DFT results

| formula | symmetry | system | theory | volume [Å³/atom] |
|---|---|---|---|---|
| Ba<sub>6</sub>RhSe<sub>2</sub>I<sub>3</sub> | C2/m, monoclinic | - | r²SCAN+rVV10 | 39.5 |
| RbLi2InBr5Cl | P1 | at a pressure of 4 GPa | r²SCAN+rVV10 | 26.1 |